Computed values

Compound; Symmetry; Method; Result
In3AlN4; Cm; DFT (r2SCAN); "fixed-lattice el-ph contribution to dE_g/dT at 300 K -0.25 meV/K; fixed-lattice el-ph contribution to ΔE_g(ZPR) -123 meV; constant-volume vibrational band-gap renormalisation at 300 K -167 meV"
La3CuSiSe7; P63; DFT (r2SCAN); "slope of E_g(T) at T = 300 K -0.39 meV/K; zero-point motion correction to the bandgap -89 meV; E_g(300 K) − E_g(static lattice) -170 meV; thermal shift of the energy gap on going from 0 to 300 K -81 meV; average high-frequency dielectric constant ε_∞ 7.60"